Simulation summary

LiNbTeO6 [R3] was studied in r2SCAN, where its volume of the conventional unit cell (hexagonal axes, Z = 3) equals 306.2 Å³ and its volume per atom equals 11.34 Å³.
La₅CdS₈ [I4̄, #82] was studied in r2SCAN, where its volume of the conventional unit cell (Z = 2) equals 671.3 Å³.
Within r2SCAN, Zr2TaCN2 [I4/mmm] is found to have a volume of the conventional unit cell of 141.2 Å³ and a number of atoms in the cell of 12.
SnHfS₄ [Imma, #74] was studied in PET-OMat-S+D3(BJ) (machine-learned potential), where its volume of the conventional unit cell equals 544.7 Å³ and its number of formula units Z equals 4.
ordered Hf₀.₅Zr₀.₅CoAs [P4̄m2, #115] was studied in r2SCAN+rVV10, where its volume of the conventional unit cell (6 atoms) equals 96.04 Å³.
Within SevenNet-l3i5 (machine-learned potential), SnAl₂BaO₆ [P4/mmm, #123] is found to have a volume of the conventional unit cell of 112.4 Å³, a number of formula units Z of 1 and a volume per atom of 11.24 Å³.
FeAlO₃ [R3̄c, #167] was studied in PET-OMat-S (machine-learned potential), where its volume of the conventional unit cell (hexagonal axes, Z = 6) equals 315.6 Å³.
Within LDA, Al4PAs2Sb [P-4m2] is found to have a volume of the conventional unit cell of 185.2 Å³ and a number of formula units Z of 1.
PbCs₂Se₃ [C2/m, #12] was studied in r2SCAN, where its volume of the conventional unit cell (Z = 4) equals 1014 Å³.
RbK₂TbP₂O₈ [P3̄m1, #164] was studied in r2SCAN, where its volume of the conventional unit cell equals 215.6 Å³, its number of atoms in the cell equals 14 and its volume per atom equals 15.40 Å³.
Within r2SCAN, Ni₉Ba [P3̄, #147] is found to have a volume of the conventional unit cell of 456.6 Å³ and a number of formula units Z of 3.
β′-ZnAg was studied in PET-MAD-S 1.6 (machine-learned potential), where its volume of the conventional unit cell (2 atoms) equals 31.13 Å³.
Within r2SCAN, monoclinic CaSi₂O₅ is found to have a volume of the conventional unit cell of 321.3 Å³ and a number of atoms in the cell of 32.
Within r2SCAN, Cu₃S₂Cl₂ [I2₁3, #199] is found to have a volume of the conventional unit cell of 571.2 Å³, a number of atoms in the cell of 28 and a volume per atom of 20.40 Å³.
Au [Fm-3m] was studied in RPBE+D3, where its volume of the conventional unit cell (4 atoms) equals 73.62 Å³.
Sc3Ir3Rh3Al2Ga [Imm2] was studied in r2SCAN+SOC, where its volume of the conventional unit cell (24 atoms) equals 356.8 Å³ and its volume per atom equals 14.87 Å³.
Within SevenNet-0+D3(BJ) (machine-learned potential), Ca₂HFBrCl [I2₁2₁2₁, #24] (remark: doubtful: it relaxed to a cell whose proportions differ from the given one's by over 8%) is found to have a volume of the conventional unit cell of 426.0 Å³ and a number of atoms in the cell of 24.
wollastonite-type CaGeO₃ was studied in r2SCAN, where its volume of the conventional unit cell (30 atoms) equals 434.1 Å³ and its volume per atom equals 14.47 Å³.
Within HSE06, YLu₃O₆ [R3, #146] is found to have a volume of the conventional unit cell (hexagonal axes, Z = 3) of 417.0 Å³.
Within r2SCAN, Pd₇Se₂ [P2₁/c, #14] is found to have a volume of the conventional unit cell of 284.6 Å³, a number of atoms in the cell of 18 and a volume per atom of 15.81 Å³.
Within LDA, XeCl₂ [I4/mmm, #139] is found to have a volume of the conventional unit cell of 212.1 Å³ and a number of formula units Z of 2.
K₅InC₃N₆ [P1, #1] was studied in r2SCAN+rVV10, where its volume of the conventional unit cell equals 269.1 Å³ and its number of formula units Z equals 1.
In₂Au₃Zr₂ [R3̄m, #166] was studied in SevenNet-l3i5 (machine-learned potential) (remark: doubtful: it relaxed to a cell whose proportions differ from the given one's by over 8%), where its volume of the conventional unit cell (hexagonal axes) equals 466.9 Å³ and its number of atoms in the cell equals 21.
LuIn3O6 [I212121] was studied in r2SCAN, where its volume of the conventional unit cell (Z = 8) equals 1069 Å³ and its volume per atom equals 13.36 Å³.
ordered Ga₁.₅Al₀.₅O₃ [Cmc2₁, #36] was studied in PBEsol, where its volume of the conventional unit cell (40 atoms) equals 417.8 Å³.
Within r2SCAN+rVV10, HCl₃ [P1̄, #2] is found to have a volume of the conventional unit cell (Z = 2) of 177.1 Å³.
CdSnSeTe [R3m] was studied in PBEsol, where its volume of the conventional unit cell (hexagonal axes) equals 316.9 Å³, its number of atoms in the cell equals 12 and its volume per atom equals 26.41 Å³.
Within PBEsol, TaTiNbAu [P4mm] is found to have a volume of the conventional unit cell (Z = 1) of 68.08 Å³.
Within PET-MAD-S 1.6 (machine-learned potential), PbZn4S5 [I-4m2] is found to have a volume of the conventional unit cell of 442.1 Å³ and a number of formula units Z of 2.
Within r2SCAN, NbTaMgBa₃O₉ [P3m1, #156] is found to have a volume of the conventional unit cell (15 atoms) of 205.7 Å³.
MnLa₂CaO₆ [R3̄, #148] was studied in MACE-MPA-0 (machine-learned potential), where its volume of the conventional unit cell (hexagonal axes) equals 402.9 Å³, its number of atoms in the cell equals 30 and its volume per atom equals 13.43 Å³.
ZnCdMgSe₃ [P6₃mc, #186] was studied in PET-OMAD-S (machine-learned potential), where its volume of the conventional unit cell (Z = 2) equals 306.3 Å³.